Formula  Symmetry  Case  Method  Remark  Result
Sr<sub>2</sub>Ni<sub>2</sub>In  C2/c, no. 15  -  r2SCAN meta-GGA  -  nearest-neighbour Ni–Ni distance 2.43 Å; nearest-neighbour bond length d(Ni–In) 2.71 Å; nearest-neighbour bond length d(Sr–Ni) 3.12 Å
(11-20) Y<sub>4</sub>N<sub>3</sub> surface  R-3m, no. 166  slab thickness = 8.6 Å  HISS  doubtful: it includes the strain energy of another functional's geometry  surface energy σ 1.93 J m-2
YSc3Rh  Pmmn  -  r2SCAN meta-GGA  -  nearest-neighbour bond length d(Sc–Rh) 2.52 Å; nearest-neighbour bond length d(Y–Rh) 3.08 Å
Sr<sub>2</sub>CrSbO<sub>6</sub>  P2<sub>1</sub>/c, no. 14  -  HSE06 hybrid DFT  -  theoretical E<sub>g</sub>^dir 3.44 eV; theoretical E<sub>g</sub> (with SOC) 3.42 eV
SrCa2Be6Al3P9  P63  -  r2SCAN meta-GGA  -  mean atomic volume 17.7 A^3/atom
Ag<sub>3</sub>PtF<sub>8</sub>  C222, no. 21  -  r2SCAN meta-GGA  -  g(E<sub>F</sub>) 0.47 per eV per atom
In<sub>2</sub>GaSe<sub>4</sub>  I-42m, no. 121  -  r²SCAN+rVV10  -  bare Drude plasma energy 3.13 eV; minimum Drude plasma frequency over polarization directions 2.21 eV; lowest plasmon energy ħω_pl 1.21 eV; transparency window width above the plasmon energy 0.00 eV; solar-weighted absorptance of an optically thick sample 72 %; visible light transmission (VLT) through a 10 nm film 75 %
AuGeTe  Pca2<sub>1</sub>, no. 29  -  r2SCAN meta-GGA  -  stiffness coefficient c<sub>44</sub> 22.0 GPa; stiffness coefficient c<sub>55</sub> 22.2 GPa; stiffness coefficient c<sub>66</sub> 22.1 GPa